Simulation summary

| Formula | Space group | System | Method | Remark | Result | observed |
|---|---|---|---|---|---|---|
| ZrPdSi3 | No. 10 | - | r²SCAN | - | N_4d(E_F) of Zr in states/(eV·Zr atom) 0.49; N_4d(E_F) of Pd in states/(eV·Pd atom) 0.092; N_3p(E_F) of Si in states/(eV·Si atom) 0.13 | - |
| Sr2Zn3InAl4 | No. 115 | - | r²SCAN | - | imaginary part of the interband dielectric function at 3 eV 19; imaginary part of the interband dielectric function at 5 eV 4.7 | - |
| LiIn2S4 | No. 227 | (211)-oriented surface | r2SCAN+rVV10 | - | electron work function 6.02 eV | - |
| SrI2·2H2O | No. 15 | - | r²SCAN | - | V/N 17.4 Å^3/atom | - |
| KNa2GdI6 | No. 5 | - | HSE06 | - | calculated minimum direct band gap 4.27 eV; calculated E_g (with SOC) 3.65 eV | - |
| CmS2 | No. 225 | - | PBEsol+U+SOC | - | net magnetic moment μ 1.98 μB per atom | - |
| PdSe6Br2 | No. 2 | at 600 kelvin | r2SCAN+rVV10 | - | median group speed of heat-carrying modes in the direction of poorest heat conduction 0.84 km/s; median lifetime of phonons carrying heat along the worst-conducting direction 3.2 ps | - |
| Cu2(NO3)4·5H2O | No. 15 | - | r2SCAN+rVV10 | - | energy above the convex hull 0.0 meV per atom; cohesive energy of the solid 3.75 eV per atom; calculated density 2.57 g/cc | Cu(NO3)2(H2O)2.5 (alloy, C2/c): density = 2.35 g/cm³ (single crystal, direct density measurement) |
| BaSrCu2Se2F2 | No. 99 | V(F) | r2SCAN with HSE06 band edges | - | ZPL energy for hole capture by the 0 charge state 1.65 eV; Franck-Condon shift d_FC for capture of a hole by a center of charge 0 0.58 eV; mean energy of the phonons coupled to hole capture by a centre of charge 0 21 meV; HR factor S, lower limit (h⁺ capture, charge state 0) 27.7; crossing-point barrier for nonradiative multiphonon hole capture by the center in charge state 0 0.49 eV; emission peak energy for radiative hole capture in charge state 0 1.07 eV | - |
| Rb2Zn3S4 | Ibam | (010) surface, ending in Zn over 2 S, from the bulk band edges | r²SCAN | - | surface electron affinity 2.13 eV | - |
| ZnIn2TeSe3 | No. 1 | V(Zn) | DD-RSH-CAM | further charges may be stable | (2+/0) defect level above the top of the valence band 0.20 eV; (2+/0) defect level below the bottom of the conduction band 1.78 eV; (0/-) defect level above the top of the valence band 0.71 eV; (0/-) defect level below the bottom of the conduction band 1.27 eV; (-/2-) defect level above the top of the valence band 1.06 eV; (-/2-) defect level below the bottom of the conduction band 0.92 eV | - |
| S | P3221 | holes | HSE06 + SOC | - | (PF/τ)_max (300 K) 13 ×10¹⁰ W/(m K² s); (PF/τ)_max (600 K) 24 ×10¹⁰ W/(m K² s); (PF/τ)_max (900 K) 31 ×10¹⁰ W/(m K² s) | - |
| YPtGa3 | I4mm | - | r²SCAN | - | imaginary part of the interband dielectric function at 0.5 eV 38; imaginary part of the interband dielectric function at 0.75 eV 50; imaginary part of the interband dielectric function at 1 eV 38; imaginary part of the interband dielectric function at 1.25 eV 25; imaginary part of the interband dielectric function at 1.5 eV 25; imaginary part of the interband dielectric function at 2 eV 23 | - |
| Lu5Ge3C | No. 193 | - | r²SCAN | - | EFG V_zz (Ge) 9.45 ×10²¹ V/m²; EFG asymmetry parameter η at the Ge site 0.21; modulus of the germanium nuclear quadrupole coupling e²Qq/h 44.8 MHz; max. NQR freq. (Ge) 7.44 MHz; EFG V_zz (C) -1.02 ×10²¹ V/m²; EFG asymmetry parameter η at the C site 0.00 | - |
| SiO2 (silica) | No. 46 | - | r²SCAN | - | EFG V_zz (Si) 0.61 ×10²¹ V/m²; EFG asymmetry parameter η at the Si site 0.55 | - |
| TiAs2 (titanium diarsenide) | No. 58 | (211)-oriented surface | r²SCAN | - | γ_surf 0.96 J/m² | - |
| TaOBrCl2 | No. 12 | - | r2SCAN+rVV10 | - | average Bader charge of Ta 2.71 e; average Bader charge of O -1.17 e; average Bader charge of Br -0.43 e; average Bader charge of Cl -0.56 e | - |
| kojonenite (Pd7SnTe2) | - | - | r²SCAN | - | EFG V_zz (Sn) -3.20 ×10²¹ V/m²; EFG asymmetry parameter η at the Sn site 0.00; EFG V_zz (Te) 4.49 ×10²¹ V/m²; EFG asymmetry parameter η at the Te site 0.00 | - |
| LaMgGeBr | R-3m | - | r2SCAN+rVV10 | - | C11 90.5 GPa; C12 22.4 GPa; C13 16.4 GPa; C33 32.5 GPa; C44 15.1 GPa; C14 0.6 GPa | - |
| Fm-3m TiC (100) with a P63/mmc BN (0001) overlayer | - | - | r2SCAN+rVV10 | this method missed its lab check | out-of-plane optical permittivity ε_∞,⊥ of the film 2.72 | - |
| BeCd3Te4 | No. 121 | - | PBEsol | - | V/N 30.4 Å^3/atom | - |
| SrIn6Sn5 | No. 71 | - | r²SCAN | - | spectral width of the indefinite-permittivity range 0.00 eV; average interband contribution to Im(ε) in the 800–2500 nm range 82 | - |
| LaWN3 (lanthanum tungsten nitride) | No. 161 | - | r2SCAN + SOC | The undoped crystal's own electrons and holes change the coefficient by 10 μV/K or more up to 10¹⁸ per cm³ at 900 K, and the second set's often at heavier doping and lower temperature too. Those values hang on the gap, and on giving electrons and holes the same relaxation time. r2SCAN usually makes a gap too narrow. HSE06 gives these bands a gap of 1.91 eV | intrinsic carrier density at 900 K 1.1e+17 cm^-3 | - |
| Cs4Sb2Se5 | No. 8 | - | r2SCAN+rVV10 | - | heat of formation -1.02 eV per atom | - |